| compound | symmetry | functional | result |
|---|---|---|---|
| Cr2(SO4)3 (chromium(III) sulfate) | #148 | r2SCAN+U | hole effective mass in the ab plane 13 m_e; hole effective mass along c 15 m_e |
| ZnSnGe2O6 | #15 | r2SCAN | effective mass of holes at 21° to the c-axis 2.0 m_e; hole effective mass along [010] 2.6 m_e; hole effective mass along a direction 11° from [101] 9.4 m_e |
| Rb2PbO2 | #2 | r2SCAN+rVV10 | hole effective mass mh* at 20° from the b* axis 1.4 m_e; hole effective mass along a direction 15° from [110] 4.8 m_e; valence-band hole effective mass at an angle of 9° to the reciprocal axis c* 14 m_e |
| K3InF4 | #31 | r2SCAN | hole effective mass along c 0.92 m_e; hole effective mass along [010] 1.1 m_e; effective hole mass parallel to a 26 m_e |
| LaB2O4Cl | #2 | r2SCAN | hole effective mass mh* at 8° from the b* axis 0.98 m_e; effective hole mass parallel to a 9.1 m_e |
| SrPb2MnCl8 | #10 | r2SCAN+U+rVV10 | valence-band hole effective mass at an angle of 11° to the reciprocal axis c* 1.4 m_e; hole mass 11° off the a-axis 2.6 m_e; hole effective mass along [010] 4.1 m_e |
| BiGaO3 | #14 | r2SCAN | hole effective mass at 8° from the a* axis 1.4 m_e; effective mass of holes at 8° to the c-axis 5.4 m_e; hole effective mass along [010] 6.8 m_e |
| C16H12N2S2 | #11 | r2SCAN+rVV10 | hole mass 13° off the a-axis 1.4 m_e; hole effective mass along [010] 3.2 m_e; valence-band hole effective mass at an angle of 13° to the reciprocal axis c* 7.5 m_e |
| Sr3Y2PuN6 | #12 | r2SCAN | effective mass of holes at 13° to the c-axis 0.58 m_e; hole effective mass at 13° from the a* axis 1.6 m_e; hole effective mass along [010] 2.0 m_e |
| Sr6CoRu2O12 | #12 | r2SCAN+U | hole effective mass along [010] 2.3 m_e; hole effective mass at 15° from the a* axis 20 m_e; effective mass of holes at 15° to the c-axis 33 m_e |
| KZnAs | #194 | r2SCAN+rVV10 | hole effective mass in the ab plane 0.27 m_e; hole effective mass along c 5.3 m_e |
| Ag2Mg(CO3)2 | #12 | r2SCAN | hole effective mass along [010] 1.3 m_e; hole mass 5° off the a-axis 2.9 m_e; valence-band hole effective mass at an angle of 5° to the reciprocal axis c* 14 m_e |
| PbMnH2Cl8 | #12 | r2SCAN+U+rVV10 | hole effective mass along c 0.84 m_e; hole effective mass along [010] 3.7 m_e; effective hole mass mh along the reciprocal axis a* 11 m_e |
| KSr2AcTe4 | #10 | r2SCAN+rVV10 | [101] hole mass 0.71 m_e; hole effective mass along [010] 0.79 m_e; [10−1] hole mass 1.3 m_e |
| Ba6Fe8S15 | #87 | r2SCAN | hole effective mass in the ab plane 24 m_e; hole effective mass along c 14 m_e |
| Li2ThSb2 | P-3m1 | r2SCAN+rVV10 | hole effective mass in the ab plane 0.43 m_e; hole effective mass along c 0.85 m_e |
| Li3ErY2Te6 | C2/m | r2SCAN+rVV10 | effective hole mass along the ab-plane normal 0.34 m_e; hole effective mass along [010] 0.93 m_e; effective hole mass parallel to a 0.95 m_e |
| K3PtO2 | #58 | r2SCAN | hole effective mass along [010] 12 m_e; effective hole mass parallel to a 37 m_e |
| TlLa2NiO6 | P21/c | r2SCAN+U | valence-band hole effective mass at an angle of 20° to the reciprocal axis c* 0.61 m_e; hole mass 20° off the a-axis 2.2 m_e; hole effective mass along [010] 2.2 m_e |
| C8H14O6 | #4 | r2SCAN+rVV10 | hole effective mass along [010] 3.1 m_e; hole effective mass along a direction 4° from [101] 3.9 m_e; hole mass 22° off the a-axis 20 m_e |
| Rb2TiP2 | Ibam | r2SCAN+rVV10 | hole effective mass along c 0.18 m_e; hole effective mass along [010] 1.3 m_e; effective hole mass parallel to a 5.8 m_e |
| Rb2ICl | #166 | r2SCAN+rVV10 | hole effective mass in the ab plane 2.4 m_e; hole effective mass along c 47 m_e |
| K2Sn(NH2)6 | R-3 | r2SCAN | hole effective mass in the ab plane 8.8 m_e; hole effective mass along c 6.2 m_e |
| Tl2Ca2US6 | #12 | r2SCAN+rVV10 | effective mass of holes at 15° to the c-axis 0.78 m_e; hole effective mass along [010] 1.6 m_e; hole effective mass at 15° from the a* axis 4.0 m_e |
| Cs3Rb2Cl3F2 | I4/mmm | r2SCAN+rVV10 | hole effective mass in the ab plane 2.6 m_e |
| BaCaMgSb2 | Cmc21 | r2SCAN+rVV10 | hole effective mass along c 0.16 m_e; hole effective mass along [010] 0.76 m_e; effective hole mass parallel to a 0.90 m_e |
| C2H6P2S6 | P21/c | r2SCAN+rVV10 | hole effective mass along c 0.66 m_e; hole effective mass along [010] 4.2 m_e; effective hole mass mh along the reciprocal axis a* 44 m_e |
| Ag2WTe4O12 | #15 | r2SCAN | hole effective mass along [010] 5.7 m_e; hole effective mass along a direction 14° from [101] 17 m_e; hole effective mass along a direction 11° from [10−1] 49 m_e |
| Bi2MgPtO6 | #14 | r2SCAN | hole effective mass along a direction 7° from [10−1] 0.77 m_e; hole effective mass at 27° from the a* axis 2.5 m_e; hole effective mass along [010] 4.6 m_e |
| YMnCrO6 | #163 | r2SCAN+U | hole effective mass in the ab plane 12 m_e; hole effective mass along c 2.3 m_e |
| Ba2MgSnSe5 | #36 | r2SCAN+rVV10 | effective hole mass parallel to a 1.4 m_e; hole effective mass along c 1.6 m_e; hole effective mass along [010] 8.5 m_e |
| Tl2CdCl2F2 | I4/mmm | r2SCAN | hole effective mass in the ab plane 0.62 m_e; hole effective mass along c 18 m_e |